## Mg8ZnN6 in No. 193
r²SCAN with spin–orbit coupling results
thermopower S (undoped, T = 900 K): -657 μV K⁻¹

## Mn2Fe2Ir2AlB2 in Cmmm
DFT (r2SCAN) results
E(lowest collinear) − E(noncollinear): 0.0 meV per magnetic atom
frozen-geometry noncollinear (NCL) energy gain: 0.0 meV per magnetic atom
E(lowest coplanar or collinear) − E(noncoplanar): 0.0 meV per magnetic atom
energy gain ΔE of the lowest spin order identified, collinear or noncollinear, vs. the candidate's own order: 0.0 meV per magnetic atom
net magnetic moment per magnetic atom with unconstrained spin directions: 2.82 μ_B
net magnetization μ₀M with unconstrained spin directions: 1.30 T